Calculated properties

Calculations on a substitutionally disordered alloy of Al0.254Au0.746 in Fm-3m, cubic with DFT (r2SCAN) (remark: The cell didn't keep the structure that is given, since its atoms lie 0.47 Å (rms) from their sites, so its values are those of a distorted form) yield a mean length of the gold–gold bonds in this structure of 3.02 Å, an average length of the gold–aluminum bonds in this structure of 2.82 Å and a mean length of the aluminum–aluminum bonds in this structure of 3.20 Å.
With DFT (r2SCAN), we obtain for a substitutionally disordered alloy of Ba0.381Sr0.619TiO3 in Pm-3m, cubic (remark: The cell didn't keep the structure that is given, since the atoms of one kind of site moved 0.09 Å together, so its values are those of a distorted form) an average length of the strontium–oxygen bonds in this structure of 2.78 Å and an average length of the barium–oxygen bonds in this structure of 2.82 Å.